Simulation summary

With PBEsol, we obtain for alpha-quartz-type beryllium fluoride a volume of the unit cell (9 atoms) of 101.3 Å³ and a volume per atom of 11.26 Å³.
With r²SCAN, we obtain for trinickel aluminide (Ni$_{3}$Al) (No. 65) a cell volume (8 atoms) of 88.01 Å³.
With r2SCAN+rVV10, we obtain for LaBiSe$_{3}$ (No. 11) a conventional cell volume (Z = 2) of 292.4 Å³ and a volume per atom of 29.24 Å³.
With PBE, we obtain for ZrHgCdIn (No. 47) a cell volume of 87.16 Å³ and a number of atoms in the cell of 4.
Calculations on MgMnAu$_{5}$Zn$_{3}$ (No. 160) with r²SCAN yield a volume of the conventional unit cell (hexagonal axes, 30 atoms) of 513.6 Å³.
With vdW-DF, we obtain for La2ScAg (P4mm) a unit-cell volume of 119.4 Å³ and a number of atoms in the cell of 4.
With MACE-MPA-0 (machine-learned potential), we obtain for thulium antimonide (TmSb) (No. 194) a unit cell volume (Z = 2) of 118.6 Å³.
With PET-OMat-S (machine-learned potential), we obtain for cubic boron arsenide a unit cell volume (8 atoms) of 111.9 Å³.
Calculations on MnCr$_{5}$O$_{16}$ (No. 10) with r2SCAN+U yield a cell volume V of 293.3 Å³ and a number of atoms in the cell of 22.
Calculations on Sn$_{2}$SiC (No. 156) with mBEEF yield a unit-cell volume of 86.02 Å³ and a number of formula units Z of 1.
Calculations on AgCuSb$_{2}$ (No. 38) with r2SCAN+SOC yield a unit cell volume (8 atoms) of 188.8 Å³.
Calculations on Rh2O3 (Pbcn) with HSE06 yield a unit cell volume (20 atoms) of 199.5 Å³.
Calculations on GeSi$_{7}$ (No. 215) with r2SCANh yield a conventional cell volume of 162.9 Å³ and a number of atoms in the cell of 8.
Calculations on Y$_{6}$Pd$_{2}$LiAg$_{3}$ (No. 107) with BEEF-vdW yield a conventional cell volume (24 atoms) of 568.6 Å³ and a volume per atom of 23.69 Å³.
Calculations on RaZnPF (P4/nmm) with r²SCAN yield a unit-cell volume (Z = 2) of 173.0 Å³.
Calculations on V$_{4}$Pt$_{2}$C$_{3}$ (No. 164) with r²SCAN yield a unit cell volume (9 atoms) of 98.10 Å³.
With r²SCAN, we obtain for La$_{6}$FeCoC$_{8}$ (No. 2) a conventional cell volume of 272.5 Å³ and a number of formula units Z of 1.
With SevenNet-l3i5 (machine-learned potential), we obtain for 2H-AuAlO$_{2}$ a unit cell volume of 92.25 Å³ and a number of formula units Z of 2.
With r2SCAN+rVV10, we obtain for Cu$_{3}$InSnSe$_{5}$ (No. 1) a cell volume V (Z = 1) of 234.6 Å³.
With LDA, we obtain for CaLaAuCu (No. 156) a unit cell volume (4 atoms) of 99.69 Å³.
Calculations on Sr$_{2}$AgO$_{2}$Br (No. 166) with r²SCAN yield a volume of the unit cell (hexagonal axes, 18 atoms) of 417.2 Å³ and a volume per atom of 23.18 Å³.
With LDA, we obtain for SrZn$_{2}$GaGe (No. 107) a conventional cell volume (10 atoms) of 187.5 Å³.
With r²SCAN, we obtain for Ti4NH3 (R-3m) a unit cell volume (hexagonal axes) of 221.5 Å³, a number of atoms in the cell of 24 and a volume per atom of 9.230 Å³.
With PET-OMat-S+D3(BJ) (machine-learned potential), we obtain for GaAlInBP4 (Pm) a conventional cell volume (8 atoms) of 149.7 Å³.
With r²SCAN, we obtain for Mg$_{4}$IrAgGe$_{2}$ (No. 187) a unit cell volume of 145.2 Å³ and a number of atoms in the cell of 8.
Calculations on LiLaN (No. 129) with r²SCAN yield a conventional cell volume of 116.3 Å³ and a number of atoms in the cell of 6.
With r²SCAN, we obtain for MgIr2Sn2 (P4/nmm) (remark: doubtful) a unit cell volume (10 atoms) of 204.4 Å³ and a volume per atom of 20.44 Å³.
With SevenNet-l3i5+D3(BJ) (machine-learned potential), we obtain for AuNbF6 (Fm-3m) a conventional cell volume (Z = 4) of 682.5 Å³.
With PBEsol, we obtain for Pb$_{3}$Zn$_{2}$S$_{5}$ (No. 139) a unit cell volume of 447.6 Å³ and a number of formula units Z of 2.
With PET-OMat-S (machine-learned potential), we obtain for Co$_{5}$NiAl$_{2}$ (No. 139) a cell volume V of 182.1 Å³ and a number of atoms in the cell of 16.
With CHGNet 0.3.0 (machine-learned potential), we obtain for AuCu3-type ScIn3 (Pm-3m) a unit cell volume (Z = 1) of 95.65 Å³.
Calculations on Tl2PbBr2I2 (C2/m) with PET-MAD-S 1.6 (machine-learned potential) yield a cell volume V of 552.3 Å³ and a number of formula units Z of 2.